DFT results

Within PBEsol, zinc-blende ZnS (F-43m) is found to have a total-energy difference E − E_P63mc of -0.80 meV per atom.